DFT results

1. TiIr₇ [Fm3̄m], (001) in-plane biaxial strain of +2%, no out-of-plane cell relaxation: DFT-r2SCAN softest optical mode frequency at q = 0 (negative if unstable) 92.77 cm-1
2. ScTiCu4GaAl [P4/mmm]: DFT-r2SCAN wavelength at the reflectance minimum 520 nm, reflectance at the dip minimum 37 %
3. Sb₃AsTe₆ [P2₁/m]: r2SCAN+rVV10 E_hull 42 meV atom⁻¹, cohesive energy per atom 2.70 eV atom⁻¹, ρ 5.96 g cm⁻³, formation energy E_f calculated with spin–orbit coupling (SOC) -0.049 eV atom⁻¹
4. Eu₂O₂Se [P3̄m1], keeping the Eu₂O₂S lattice: OFR2 net magnetic moment μ 2.4 μ_B/atom
5. Na₃TeCl₇ [Cm]: r2SCAN+rVV10 hole mass 23° off [101̄] 2.5 mₑ, hole mass along the b-axis 8.3 mₑ, hole mass 3° off [101] 9.0 mₑ
6. Tl2U2S5 [Cmce]: r2SCAN+rVV10 shifted to the HSE06 gap calculated absorption edge offset above Eg 0.11 eV, optical absorption edge at 10 μm⁻¹ (direct transitions only) 2.55 eV, absorption coefficient at 589 nm from direct transitions 7.8 per μm, ideal solar cell efficiency η (thickness L = 0.5 μm, direct absorption) 24.0 %
7. double perovskite LiLa₂SbO₆(010) surface, O termination above O and La, from the bulk band edges: DFT-HSE06 surface electron affinity χ 1.3 eV
8. aluminum(100) contact to platinum dioxide (110): r2SCAN+rVV10 with HSE06 band edges (remark: this method failed a lab check: a barrier's change between two metals on one substrate) electron Schottky barrier 1.04 eV, hole Schottky barrier 1.07 eV
9. FrMnInF6 [Imma]: r2SCAN+U EFG Vzz (In) 6.92 ×10²¹ V/m², (Vxx − Vyy)/Vzz at the In site 0.47, absolute value of eQV_zz/h at the indium nucleus 129 MHz, highest In NQR frequency 21.1 MHz
10. Sm(OH)₂Cl [Pnma], T = 300 K: DFT-r2SCAN median free path ℓ of the phonons that carry heat 18 nm, median group speed of heat-conducting phonon modes 2.3 km s⁻¹, median lifetime of the phonons responsible for heat conduction 7.8 ps
11. LaIrSi₃ [I4mm]: DFT-r2SCAN interband part of Im ε(ω) at a photon energy of 3 eV 17, interband part of Im ε(ω) at a photon energy of 5 eV 11
12. K₃MoN₃ [Cmcm]: r2SCAN shifted to the HSE06 gap calculated absorption edge offset above Eg 0.02 eV, optical absorption edge at 10 μm⁻¹ (direct transitions only) 2.33 eV, absorption coefficient at 589 nm from direct transitions 0.00 per μm, ideal solar cell efficiency η (thickness L = 0.5 μm, direct absorption) 18.2 %
13. Cs₃CaV₂O₈ [C2/m]: DFT-r2SCAN electronic DOS at the Fermi energy 0.43 per eV per atom
14. BiIn₂SbTe₄ [P2/m], T = 300 K: r2SCAN+rVV10 upper cut-off frequency enclosing 50% of the integrated spectral thermal conductivity κ(ω) 35 cm-1, upper cut-off frequency enclosing 90% of the integrated spectral thermal conductivity κ(ω) 77 cm-1
15. RbAsF₄ [C2]: DSH calculated smallest direct gap 9.307 eV
16. YNi4Au8 [I4/mmm]: DFT-r2SCAN modulus of rigidity 42.1 GPa, E-modulus 115 GPa, Poisson's ratio ν 0.36, ρ 15 g cm⁻³, bulk modulus 141 GPa, universal anisotropy 0.47